DFT results

Na2AuSb [Cmcm] was studied in PET-OMAD, where its isochoric thermal pressure coefficient γV (ML potential, 300 K) equals 2.22 MPa/K.